Simulation summary

AgGa5Te8 (C2) | HSE06 + SOC | 300 K thermoelectric power (TEP) without doping: -440 μV K⁻¹ | 600 K thermoelectric power (TEP) without doping: -276 μV K⁻¹ | 900 K thermoelectric power (TEP) without doping: -205 μV K⁻¹
niobium diantimonide (Immm) | MVS | electronic DOS in a window of about ±0.2 eV centered on the Fermi energy: 0.852 states/eV per atom
KCrSn2Br8 (P-1) | r2SCAN+U+rVV10 | [101]-direction electron mass: 0.93 m_e | effective mass of electrons (12° from the normal to the a–c plane): 15 m_e | effective mass of electrons at an angle of 17° to [1−1−1]: 24 m_e
Na9Sn4 (P63/mmc) | r²SCAN | C11: 38.9 GPa | C12: 21.3 GPa | C13: 2.3 GPa | C33: 48.0 GPa | C44: 9.0 GPa
PtIn6Si2O9 (Fm-3m), 300 K | r²SCAN | lattice thermal conductivity (k_L): 2.8 W/mK | κ_L (isotopically pure): 2.8 W/mK | κ_lat (grain size 100 nm): 2.1 W/mK | phononic thermal diffusivity: 1.2 mm²/s | isochoric heat capacity Cv: 2.36 MJ/(m³ K) | heat-capacity-weighted mean anharmonic linewidth relative to frequency (%): 3.5
Zr3FeIr2 (Cmmm) | r2SCAN + SOC | Fe orbital moment for magnetization along the c axis: 0.034 Bohr magnetons
TiAuAl (F-43m) | PBEsol0 | volume per atom: 18.0 Å^3/atom
KSnP (P63mc) | PET-MAD-S 1.6 (machine-learned potential) (remark: without LO-TO splitting) | maximum zone-center phonon frequency (no LO-TO splitting): 305 cm⁻¹
AuSb2Se (Pmmm) | r²SCAN | average Bader volume of Au: 24.6 Å3 | average Bader volume of Sb: 23.3 Å3 | average Bader volume of Se: 24.2 Å3
Fe2ZrO5 (C2/c) | r²SCAN | enthalpy of formation: -2.37 eV per atom
BaPd2Sb2 (I4/mmm) | r2SCAN+rVV10 | interband part of Im ε(ω) at a photon energy of 0.5 eV: 31 | interband part of Im ε(ω) at a photon energy of 0.75 eV: 22 | interband part of Im ε(ω) at a photon energy of 1 eV: 16 | interband part of Im ε(ω) at a photon energy of 1.25 eV: 12 | interband part of Im ε(ω) at a photon energy of 1.5 eV: 13 | interband part of Im ε(ω) at a photon energy of 2 eV: 10
Hf6VAs2 (P-62m) | r²SCAN | d_NN(Hf–V): 2.60 Å | d_NN(Hf–As): 2.81 Å